Calculated properties

With r2SCAN meta-GGA, we obtain for Pt6VY (space group P4/mmm) a G-modulus of 89.3 GPa, a Young's modulus of elasticity of 235 GPa, a Poisson's ratio (μ) of 0.32, a calculated density of 17 g/cm^3, a hydrostatic bulk modulus of 214 GPa and an AU of 0.30.

With PBEsol+DMFT, we obtain for Mn3FeCo4 (space group P4/mmm) a largest long-lived d-shell local moment in the paramagnetic state of 3.158 μB and a max. instantaneous d moment of 3.408 μB.